DFT results

r²SCAN+U gives BaO9V4 in P2/c, No. 13 a principal component of the electric field gradient at the barium site of -7.52 ×10²¹ V/m², an electric field gradient asymmetry η at the barium nucleus of 0.36, a magnitude of e²qQ/h at the Ba site of 42.9 MHz and a position of the highest-frequency peak in the barium NQR spectrum of 21.9 MHz.
r²SCAN with HSE06 band edges gives a vacancy on the lithium sublattice in Li2O2 in C2/m, No. 12 (at the chemical potentials of the host's decomposition phases) (remark: further charges may be stable) a midgap formation energy of -0.02 eV.